Calculated properties

| Crystal | Space group | Theory | Result |
|---|---|---|---|
| Na3Li3MnBr8 | R-3m | r2SCAN+U+rVV10 | basal-plane hole effective mass 1.7 m0; m*_h,∥c 2.8 m0 |
| AgNiCl2F3 | C2/c | r2SCAN+U | first-neighbor distance r(Ni–F) 1.95 angstrom; first-neighbor distance r(Ag–F) 1.98 angstrom; first-neighbor distance r(Ag–Cl) 2.32 angstrom |